formula; symmetry; case; method; remark; result
Co8Zn; I4/mmm; -; r²SCAN + spin-orbit coupling; -; μ₀M_spin 1.68 T
Sc3ZrTi; Amm2; -; r2SCAN meta-GGA; -; "C44 37.6 GPa; C55 23.3 GPa; C66 45.2 GPa"
Rb3KCe2Se6; C2/m, no. 12; -; r²SCAN+rVV10; -; "hole eff. mass (b direction) 0.86 m_0; m*h,∥c 3.1 m_0"
P63/mmc Re(0001) on I4/mmm Sr2TiO4(001), fit 2; -; -; r²SCAN+rVV10; -; "smallest cross-interface atomic separation 1.87 Å; potential step due to the interface dipole 3.66 eV"
FeCo2B; Pnma, no. 62; (100) facet, Fe-terminated, with B beneath; r2SCAN meta-GGA; -; γ_surf 2.78 J/m^2
TiVO4; I-4m2, no. 119; -; CHGNet 0.3.0 (machine-learned potential); without LO-TO splitting; highest Γ-point phonon frequency 472 cm⁻¹
Ba4Te3Se; Cmmm, no. 65; hole-type charge carriers; r²SCAN + spin-orbit coupling; -; "S (600 K, doping 1e+18 cm⁻³) 597 μV K⁻¹; S (600 K, doping 1e+19 cm⁻³) 400 μV K⁻¹; S (600 K, doping 1e+20 cm⁻³) 214 μV K⁻¹; S (600 K, doping 1e+21 cm⁻³) 88 μV K⁻¹"
CsCu2Mn3Te6; C2/m, no. 12; -; r²SCAN+rVV10; -; "μ0M 0.43 T; Fermi-level spin polarization 94 %"